Computed values

HfZr3CN3 (space group Amm2) / DFT (PBEsol) / volume of the unit cell (Z = 2): 190.8 Å³
Mg2SnSiN4 (space group Ama2) / MACE-MPA-0 (machine-learned potential) / unit cell volume (32 atoms): 405.7 Å³ / volume per atom: 12.68 Å³
Mn3Fe(PO4)4 (space group Cm) / r2SCAN+U / cell volume V: 1101 Å³ / number of formula units Z: 4
SrAl4 (space group I4/mmm) / HSE12 / volume of the conventional unit cell: 220.2 Å³ / number of formula units Z: 2
LiZr2N3 (space group Cmcm) / HSE06 hybrid DFT / cell volume V: 329.0 Å³ / number of atoms in the cell: 24 / volume per atom: 13.71 Å³
Mn2CoGe (space group F-43m) / MACE-MPA-0 (machine-learned potential) / conventional cell volume: 190.2 Å³ / number of formula units Z: 4
In3N2P (space group P3m1) / DFT (PBEsol) / unit cell volume: 221.0 Å³ / number of atoms in the cell: 12
Mo2P2O (space group R-3m) / DFT (PBEsol) / unit cell volume (hexagonal axes): 265.6 Å³ / number of formula units Z: 3 / volume per atom: 17.70 Å³
VCo (space group P2/m) / DFT (PBEsol) / volume of the unit cell: 67.64 Å³ / number of atoms in the cell: 6 / volume per atom: 11.27 Å³
IrNiGeSi (space group Pmc21) / HISS / volume of the unit cell: 107.9 Å³ / number of formula units Z: 2 / volume per atom: 13.48 Å³
MgO / DFT-LDA / unit cell volume (8 atoms): 72.14 Å³
Zr3MoW2Si3 (space group Amm2) / r2SCAN+D3(BJ) / unit cell volume: 297.7 Å³ / number of atoms in the cell: 18